Simulation summary

| Crystal | Space group | Theory | Result |
|---|---|---|---|
| cubic ZrW2 | Fd-3m, no. 227 | DFT-PBEsol | unit-cell volume (Z = 8) 435.4 Å³ |
| rhombohedral Y3O | R-3c, no. 167 | PET-OMAD-S (machine-learned potential) | unit-cell volume (hexagonal axes, Z = 6) 533.4 Å³ |
| monoclinic AgHfPO5 | C2/c, no. 15 | TM | unit-cell volume 412.3 Å³; number of formula units Z 4 |
| orthorhombic MgCdS2 | Pmmn, no. 59 | DFT-PBEsol | unit-cell volume 149.0 Å³; number of formula units Z 2; volume per atom 18.62 Å³ |
| K3InI4 | I4/mmm | DFT (LDA) | unit-cell volume (Z = 2) 630.6 Å³ |
| CoPtSbO6 | P42nm | r2SCAN+U | unit-cell volume (Z = 2) 195.3 Å³; volume per atom 10.85 Å³ |
| monoclinic Pt2PSb2Cl | P21, no. 4 | PET-OMat-S (machine-learned potential) | unit-cell volume (12 atoms) 254.9 Å³ |
| BaGaC3 | P6/mmm | DFT (r2SCAN) | unit-cell volume 167.6 Å³; number of atoms in the cell 10; volume per atom 16.76 Å³ |